First-principles data

Calculations on CsBaF3 (space group R3c) with r2SCAN+rVV10 yield a K_0 of 31 GPa.
With r2SCAN, we obtain for 4H-BaRuO3 a K_0 of 109 GPa.